Computed values

[r2SCANh] In6AlP7 (R3m), Pb substituting for In (site 2 of 6), 1 in 18: calculated max. energy gap near E_F = 0.758 eV, calculated energy separation between the highest filled and lowest empty states = 0.000 eV
[LDA] BaCaZnTe₃ (Cmcm): calculated max. energy gap near E_F = 1.589 eV, calculated energy separation between the highest filled and lowest empty states = 1.589 eV
[HSE03] Tl₂ZrSe₃ (P2₁/m), neutral zirconium vacancy, 24-atom cell: calculated max. energy gap near E_F = 0.464 eV, calculated energy separation between the highest filled and lowest empty states = 0.464 eV
[HSE06] TiSi₅C₆ (R3): calculated max. energy gap near E_F = 2.748 eV, calculated energy separation between the highest filled and lowest empty states = 2.748 eV
[B1WC] Ta4Co5Sb5 (I-4): calculated max. energy gap near E_F = 1.805 eV, calculated energy separation between the highest filled and lowest empty states = 1.805 eV
[HSE06] K₂NaYI₆ (R3), sulfur incorporated on the iodine sublattice (site 2 of 2), 1 in 18: calculated max. energy gap near E_F = 2.638 eV, calculated energy separation between the highest filled and lowest empty states = 1.760 eV, total spin magnetic moment of the cell = 1 μB, max. atomic spin moment m_s = 0.662 μB
[LMBJ] ordered Mg₀.₅Zn₀.₅S₀.₇₅Se₀.₂₅ (Pm), neutral sulfur vacancy (site 3 of 3), 32-atom cell: calculated max. energy gap near E_F = 3.237 eV, calculated energy separation between the highest filled and lowest empty states = 3.237 eV
[B3PW91] ScAl₂N₃ (P6̄m2), cobalt incorporated on the aluminum sublattice (site 1 of 3), 1 in 12: calculated max. energy gap near E_F = 2.803 eV, calculated energy separation between the highest filled and lowest empty states = 2.803 eV, total spin magnetic moment of the cell = 2 μB, max. atomic spin moment m_s = 1.740 μB
[r2SCAN] Pb₅SnTe₆ (P2/m): calculated max. energy gap near E_F = 0.773 eV, calculated energy separation between the highest filled and lowest empty states = 0.773 eV
[HSE06] GeF₂ (germanium(II) fluoride) (P2₁2₁2₁): calculated max. energy gap near E_F = 5.188 eV, calculated energy separation between the highest filled and lowest empty states = 5.188 eV
[HSE06] sodalite-type C4A3: calculated max. energy gap near E_F = 5.596 eV, calculated energy separation between the highest filled and lowest empty states = 5.596 eV
[HSE06] In₃Ga₃P₂As₄ (P3m1), cadmium incorporated on the indium sublattice (next to 4 P), 1 in 9: calculated max. energy gap near E_F = 0.781 eV, calculated energy separation between the highest filled and lowest empty states = 0.000 eV
[DD-r2SCANH] ordered Mg₀.₂₅Cd₀.₇₅Se (P3m1), sulfur incorporated on the selenium sublattice (site 1 of 4), 1 in 16: calculated max. energy gap near E_F = 2.428 eV, calculated energy separation between the highest filled and lowest empty states = 2.428 eV
[PBEsol] AuOCl (gold(III) oxide chloride) (R3̄): calculated max. energy gap near E_F = 1.065 eV, calculated energy separation between the highest filled and lowest empty states = 1.065 eV
[DD-RSH-CAM] Pb4Cd2Se5Te (P-3m1): calculated max. energy gap near E_F = 0.656 eV, calculated energy separation between the highest filled and lowest empty states = 0.656 eV
[HSE06] K2PbHfSe4 (P2/m): calculated max. energy gap near E_F = 1.165 eV, calculated energy separation between the highest filled and lowest empty states = 1.165 eV